{"formula": "ordered Zr₂Ge₀.₅Si₀.₅(1 0 0)", "sg": "P4/mcc", "case": "Zr-terminated, with Zr and Si beneath", "xc": "r2SCAN", "work function [eV]": 3.42}
{"formula": "Sc₃As₂(2 0 1)", "sg": "Pnma", "xc": "r2SCAN", "work function [eV]": 3.22}